First-principles data

Compound; Space group; Case; Method; Result
GdAlO3 (100)/tetragonal GeO2 (100) interface; -; -; r2SCAN+rVV10; "work per unit area to separate the interface into two free surfaces 2.26 J/m²; shortest nearest-neighbour distance across the interface 1.82 angstrom; interfacial dipole -1.52 eV"
LaSb3Te6; P21/m; La vacancy (V_La); HSE06 hybrid DFT; "transition level ε(0/-1) measured from the VBM 0.00 eV; transition level ε(0/-1) measured down from the CBM 0.83 eV; transition level ε(-1/-3) measured from the VBM 0.28 eV; transition level ε(-1/-3) measured down from the CBM 0.56 eV"